Computed values

r²SCAN+U run on tetragonal Ba2CaCu3O6 (P4/mmm, tetragonal) finished: Ba 5d partial density of states at the Fermi level per eV per Ba atom = 0.056, Ca 3d partial density of states at the Fermi level per eV per Ca atom = 0.007, Cu 3d partial density of states at the Fermi level per eV per Cu atom = 0.45, O 2p partial density of states at the Fermi level per eV per O atom = 0.51
r²SCAN run on La3CuGa3Ge2 (P-62m) finished: Ge 4p partial density of states at the Fermi level per eV per Ge atom = 0.36
r²SCAN run on hexagonal PrPt5 (P6/mmm, hexagonal) finished: Pr 5d partial density of states at the Fermi level per eV per Pr atom = 0.26, Pt 5d partial density of states at the Fermi level per eV per Pt atom = 0.63
r²SCAN run on orthorhombic SrAu4Si2 (Cmmm, orthorhombic) finished: Sr 4d partial density of states at the Fermi level per eV per Sr atom = 0.49, Au 5d partial density of states at the Fermi level per eV per Au atom = 0.089, Si 3p partial density of states at the Fermi level per eV per Si atom = 0.37
r²SCAN run on TaCr2B6 (P6/mmm) finished: Ta 5d partial density of states at the Fermi level per eV per Ta atom = 0.27, Cr 3d partial density of states at the Fermi level per eV per Cr atom = 0.62, B 2p partial density of states at the Fermi level per eV per B atom = 0.085
r²SCAN run on TiRhIrCu (Pmmm) finished: Ti 3d partial density of states at the Fermi level per eV per Ti atom = 0.33, Rh 4d partial density of states at the Fermi level per eV per Rh atom = 1.05, Ir 5d partial density of states at the Fermi level per eV per Ir atom = 1.09, Cu 3d partial density of states at the Fermi level per eV per Cu atom = 0.45
r²SCAN run on Y2Co17H3 (R-3m) finished: Y 4d partial density of states at the Fermi level per eV per Y atom = 0.36, Co 3d partial density of states at the Fermi level per eV per Co atom = 0.84, H 1s partial density of states at the Fermi level per eV per H atom = 0.060
r²SCAN run on monoclinic ThRuGa2 (P21/m, monoclinic) finished: Th 6d partial density of states at the Fermi level per eV per Th atom = 0.43, Th 5f partial density of states at the Fermi level per eV per Th atom = 0.17, Ru 4d partial density of states at the Fermi level per eV per Ru atom = 0.42, Ga 4s partial density of states at the Fermi level per eV per Ga atom = 0.053, Ga 4p partial density of states at the Fermi level per eV per Ga atom = 0.19
r²SCAN+U run on rhombohedral MnTeO2 (R-3m, rhombohedral) finished: Mn 3d partial density of states at the Fermi level per eV per Mn atom = 0.28, Te 5s partial density of states at the Fermi level per eV per Te atom = 0.047, Te 5p partial density of states at the Fermi level per eV per Te atom = 0.33, O 2p partial density of states at the Fermi level per eV per O atom = 0.21
r²SCAN+rVV10 run on Cs2ThPuS4 (P2/m) finished: Th 6d partial density of states at the Fermi level per eV per Th atom = 0.34, Th 5f partial density of states at the Fermi level per eV per Th atom = 0.094, Pu 6d partial density of states at the Fermi level per eV per Pu atom = 0.33, Pu 5f partial density of states at the Fermi level per eV per Pu atom = 2.02, S 3p partial density of states at the Fermi level per eV per S atom = 0.027
r²SCAN run on Ti4Cr2C3As3 (C2/c) finished: Ti 3d partial density of states at the Fermi level per eV per Ti atom = 0.87, Cr 3d partial density of states at the Fermi level per eV per Cr atom = 0.91, C 2p partial density of states at the Fermi level per eV per C atom = 0.060, As 4s partial density of states at the Fermi level per eV per As atom = 0.007, As 4p partial density of states at the Fermi level per eV per As atom = 0.14
r²SCAN run on orthorhombic Sr3Zn2In9 (Immm, orthorhombic) finished: Sr 4d partial density of states at the Fermi level per eV per Sr atom = 0.39, Zn 3d partial density of states at the Fermi level per eV per Zn atom = 0.008, In 5s partial density of states at the Fermi level per eV per In atom = 0.084, In 5p partial density of states at the Fermi level per eV per In atom = 0.28